Calculated properties

1. Cr₄Mo₃ (C2/m, #12): DFT (r2SCAN) mean distance between the chromium site and the 14 closest atoms 2.754 Å